Computed values

compound & space group & theory & average bond length from Si to its 14 closest atoms [Å] & average bond length from Ge to its 14 closest atoms [Å] \\
\hline
monoclinic Ti3Fe5RuSi2Ge & Cm & DFT-HSE06 & 2.635 & 2.648 \\